Q: What does r²SCAN give for the (201) surface of Ti4C3 in Cmmm?
A: The adsorption energy of whole NH3 in r2SCAN is -0.98 eV.

Q: What does r²SCAN give for the (112) surface of lanthanum zinc germanide LaZn₃Ge in I4mm, #107?
A: The adsorption energy of whole NH3 in r2SCAN is -0.92 eV.